titanium nickel germanide TiNiGe (space group P6₃mc, hexagonal)
functional: r2SCAN
unit-cell volume (Z = 4): 174.1 Å³